Calculated properties

| crystal | space group | method | highest longitudinal-optic (LO) polar mode frequency [cm^-1] |
|---|---|---|---|
| ZnGaCrO4 | Imma | r²SCAN+U and HSE06 | 708 |